{"compound": "Ni2AgCuIn2", "space_group": "P3m1, #156", "method": "r²SCAN", "density of states within about 0.2 eV of the Fermi level [states/eV per atom]": 0.454}